Computed values

r²SCAN run on Zr-Fe-Al compound ZrFe4Al8 (I4/mmm), (1 0 1) facet, ZrFe2Al2-terminated, with Al beneath and, on the other side, Al-terminated, with Al and Fe2Al2 beneath finished: γ_avg = 1.98 J/m², mean tensile surface stress averaged over in-plane directions = 0.8 N/m
r²SCAN+SOC run on titanium tantalum carbide (Ti4TaC5) (I4/m), at 10 GPa finished: density of states within about 0.2 eV of the Fermi energy = 0.194 states/eV per atom
PBEsol run on WCaSe2O2 (I41) finished: cell volume per atom = 19.5 Å³/atom
r²SCAN+D3(BJ) run on 6H-PbI2, free-standing 2D crystal, 3 layers finished: energy of cleavage = 0.17 J/m²